Task: estimate the r2SCAN result for MgO (Fm-3m, no. 225).
Answer: volume of the unit cell 73.82 Å³ and number of formula units Z 4

Q: What does r2SCAN give for ThY<sub>4</sub>N<sub>5</sub> (C2/m, no. 12)?
A: The unit cell volume is 304.8 Å³ and the number of formula units Z is 2.